r²SCAN+rVV10 shifted to the HSE06 gap run on C₁₄H₂₀O₈ (C2) finished: n∞ = 1.57, ion-clamped dielectric constant = 2.46, real refractive index (589 nm) = 1.58, long-wavelength birefringence = 0.051, 589 nm birefringence = 0.054, Abbe number (νd) = 70
r²SCAN shifted to the HSE06 gap run on Ag2Hf(BO3)2 (C2/m) finished: n∞ = 1.91, ion-clamped dielectric constant = 3.66, real refractive index (589 nm) = 1.95, long-wavelength birefringence = 0.097, 589 nm birefringence = 0.106, Abbe number (νd) = 36
r²SCAN shifted to the HSE06 gap run on Ba₂Nb₂O₇ (Cmc2₁) finished: n∞ = 2.08, ion-clamped dielectric constant = 4.32, real refractive index (589 nm) = 2.13, long-wavelength birefringence = 0.053, 589 nm birefringence = 0.057, Abbe number (νd) = 29
r²SCAN shifted to the HSE06 gap run on Sb2O5 (Cmcm) finished: n∞ = 1.90, ion-clamped dielectric constant = 3.63, real refractive index (589 nm) = 1.97, long-wavelength birefringence = 0.073, 589 nm birefringence = 0.139, energy at which direct absorption first reaches 1 per micrometre = 3.37 eV [experiment: Sb2O5 (phase not stated): refractive index 2 (mean index)]
r²SCAN shifted to the HSE06 gap + SOC run on WMoTeSe₃ (P3m1) finished: n∞ = 3.69, ion-clamped dielectric constant = 13.6, real refractive index (589 nm) = 4.31, long-wavelength birefringence = 0.781, 589 nm birefringence = 1.139, energy at which direct absorption first reaches 1 per micrometre = 1.27 eV
r²SCAN shifted to the HSE06 gap run on higher manganese silicide Mn₄Si₇ finished: n∞ = 4.75, ion-clamped dielectric constant = 22.6, real refractive index (589 nm) = 4.45, long-wavelength birefringence = 0.515, 589 nm birefringence = 1.433, energy at which direct absorption first reaches 1 per micrometre = 1.38 eV
r²SCAN+rVV10 shifted to the HSE06 gap run on C₁₀H₁₂BN₃O₂ (Pc) finished: n∞ = 1.80, ion-clamped dielectric constant = 3.24, real refractive index (589 nm) = 1.86, long-wavelength birefringence = 0.308, 589 nm birefringence = 0.377, Abbe number (νd) = 17
r²SCAN+rVV10 shifted to the HSE06 gap run on C₆H₅Ag₂BrO₅S (P2₁/c) finished: n∞ = 1.88, ion-clamped dielectric constant = 3.54, real refractive index (589 nm) = 1.94, long-wavelength birefringence = 0.203, 589 nm birefringence = 0.231, Abbe number (νd) = 20
r²SCAN shifted to the HSE06 gap run on Li₃CrH₂O₂ (Cmmm) finished: n∞ = 1.92, ion-clamped dielectric constant = 3.68, real refractive index (589 nm) = 1.96, long-wavelength birefringence = 0.082, 589 nm birefringence = 0.093, Abbe number (νd) = 30
r²SCAN+rVV10 shifted to the HSE06 gap run on RbLiSm₂S₄ (Cmcm) finished: n∞ = 2.25, ion-clamped dielectric constant = 5.05, real refractive index (589 nm) = 2.37, long-wavelength birefringence = 0.051, 589 nm birefringence = 0.069, energy at which direct absorption first reaches 1 per micrometre = 3.10 eV
r²SCAN shifted to the HSE06 gap run on YAgCr₂O₈ (I4̄) finished: n∞ = 2.46, ion-clamped dielectric constant = 6.08, real refractive index (589 nm) = 2.71, long-wavelength birefringence = 0.120, 589 nm birefringence = 0.172, energy at which direct absorption first reaches 1 per micrometre = 2.67 eV
r²SCAN+rVV10 shifted to the HSE06 gap run on Cs₇Co₄Se₈ (C2/c) finished: n∞ = 2.27, ion-clamped dielectric constant = 5.15, real refractive index (589 nm) = 1.76, long-wavelength birefringence = 0.013, 589 nm birefringence = 0.311, energy at which direct absorption first reaches 1 per micrometre = 1.48 eV
r²SCAN+U+rVV10 shifted to the HSE06 gap run on CrCl3·6H2O (R-3c) finished: n∞ = 1.60, ion-clamped dielectric constant = 2.57, real refractive index (589 nm) = 1.62, long-wavelength birefringence = 0.078, 589 nm birefringence = 0.082, Abbe number (νd) = 48
r²SCAN+rVV10 shifted to the HSE06 gap run on C₁₃H₂₂O₃ (P2₁) finished: n∞ = 1.62, ion-clamped dielectric constant = 2.63, real refractive index (589 nm) = 1.63, long-wavelength birefringence = 0.048, 589 nm birefringence = 0.051, Abbe number (νd) = 70
r²SCAN+rVV10 shifted to the HSE06 gap run on LiPbBiCl6 (P-31c) finished: n∞ = 2.04, ion-clamped dielectric constant = 4.16, real refractive index (589 nm) = 2.12, long-wavelength birefringence = 0.022, 589 nm birefringence = 0.021, Abbe number (νd) = 18
r²SCAN+U shifted to the HSE06 gap run on CsMn2O4 (Pmmn) finished: n∞ = 2.07, ion-clamped dielectric constant = 4.27, real refractive index (589 nm) = 2.16, long-wavelength birefringence = 0.265, 589 nm birefringence = 0.312, energy at which direct absorption first reaches 1 per micrometre = 2.73 eV
r²SCAN+rVV10 shifted to the HSE06 gap run on Tl2SrPuSe4 (P2/m) finished: n∞ = 3.18, ion-clamped dielectric constant = 10.1, real refractive index (589 nm) = 2.68, long-wavelength birefringence = 0.504, 589 nm birefringence = 0.576, energy at which direct absorption first reaches 1 per micrometre = 0.61 eV
r²SCAN+rVV10 shifted to the HSE06 gap run on TlSnCl₃ (thallium tin trichloride) (R3̄) finished: n∞ = 2.02, ion-clamped dielectric constant = 4.10, real refractive index (589 nm) = 2.10, long-wavelength birefringence = 0.005, 589 nm birefringence = 0.003, Abbe number (νd) = 19
r²SCAN+rVV10 shifted to the HSE06 gap run on C₆H₆CuN₅ (Pmmn) finished: n∞ = 1.72, ion-clamped dielectric constant = 2.95, real refractive index (589 nm) = 1.75, long-wavelength birefringence = 0.175, 589 nm birefringence = 0.188, Abbe number (νd) = 29
r²SCAN shifted to the HSE06 gap run on Rb2Bi2Ga2O7 (P-3m1) finished: n∞ = 1.81, ion-clamped dielectric constant = 3.29, real refractive index (589 nm) = 1.86, long-wavelength birefringence = 0.033, 589 nm birefringence = 0.042, Abbe number (νd) = 25
r²SCAN+rVV10 shifted to the HSE06 gap run on CsRbBeBr4 (P21/m) finished: n∞ = 1.72, ion-clamped dielectric constant = 2.97, real refractive index (589 nm) = 1.75, long-wavelength birefringence = 0.004, 589 nm birefringence = 0.004, Abbe number (νd) = 41
r²SCAN shifted to the HSE06 gap run on RbNaBiF₆ (P3̄1c) finished: n∞ = 1.48, ion-clamped dielectric constant = 2.18, real refractive index (589 nm) = 1.50, long-wavelength birefringence = 0.017
r²SCAN shifted to the HSE06 gap run on Rb₂LiInF₆ (Fm3̄m) finished: n∞ = 1.48, ion-clamped dielectric constant = 2.18, real refractive index (589 nm) = 1.49, Abbe number (νd) = 95, energy at which direct absorption first reaches 1 per micrometre = 8.06 eV, calculated excess of the optical onset over the energy gap = 0.22 eV
r²SCAN+rVV10 shifted to the HSE06 gap run on C22H16N2O2 (P-1) finished: n∞ = 2.06, ion-clamped dielectric constant = 4.26, real refractive index (589 nm) = 2.60, long-wavelength birefringence = 0.814, 589 nm birefringence = 1.702, energy at which direct absorption first reaches 1 per micrometre = 1.99 eV
r²SCAN+U shifted to the HSE06 gap run on LiTlNiF₆ (P4₂nm) finished: n∞ = 1.60, ion-clamped dielectric constant = 2.55, real refractive index (589 nm) = 1.62, long-wavelength birefringence = 0.043, 589 nm birefringence = 0.046, Abbe number (νd) = 35
r²SCAN+rVV10 shifted to the HSE06 gap run on Cs3RbMg2Cl8 (P-3m1) finished: n∞ = 1.57, ion-clamped dielectric constant = 2.47, real refractive index (589 nm) = 1.59, long-wavelength birefringence = 0.023, 589 nm birefringence = 0.025, Abbe number (νd) = 50
r²SCAN shifted to the HSE06 gap run on Mg₂HfO₄ (Fd3̄m) finished: n∞ = 1.84, ion-clamped dielectric constant = 3.38, real refractive index (589 nm) = 1.86, Abbe number (νd) = 51, energy at which direct absorption first reaches 1 per micrometre = 6.37 eV, calculated excess of the optical onset over the energy gap = 0.27 eV
r²SCAN+rVV10 shifted to the HSE06 gap run on C14H12CuN4O4 (P21/c) finished: n∞ = 1.75, ion-clamped dielectric constant = 3.07, real refractive index (589 nm) = 1.79, long-wavelength birefringence = 0.224, 589 nm birefringence = 0.248, Abbe number (νd) = 29
r²SCAN shifted to the HSE06 gap run on BaSr₂SnO₅ (Immm) finished: n∞ = 1.88, ion-clamped dielectric constant = 3.54, real refractive index (589 nm) = 1.91, long-wavelength birefringence = 0.016, 589 nm birefringence = 0.017, Abbe number (νd) = 38
r²SCAN shifted to the HSE06 gap run on Mg₄P₆N₁₂Te (I4̄3m) finished: n∞ = 1.96, ion-clamped dielectric constant = 3.84, real refractive index (589 nm) = 2.00, Abbe number (νd) = 39, energy at which direct absorption first reaches 1 per micrometre = 6.14 eV, calculated excess of the optical onset over the energy gap = 0.05 eV
r²SCAN+rVV10 shifted to the HSE06 gap run on S (sulphur) (P3₂21) finished: n∞ = 2.35, ion-clamped dielectric constant = 5.54, real refractive index (589 nm) = 2.50, long-wavelength birefringence = 0.660, 589 nm birefringence = 0.793, Abbe number (νd) = 12 [experiment: S (orthorhombic, Fddd): refractive index 2.04 (at 589 nm); S (sulphur, Fddd): size of the birefringence 0.287 (at 589 nm, gamma minus alpha)]
r²SCAN shifted to the HSE06 gap run on Hg2Ta2O7 (Fd-3m) finished: n∞ = 2.32, ion-clamped dielectric constant = 5.39, real refractive index (589 nm) = 2.44, energy at which direct absorption first reaches 1 per micrometre = 2.71 eV, calculated excess of the optical onset over the energy gap = 0.62 eV, energy at which direct absorption first reaches 10 per micrometre = 3.87 eV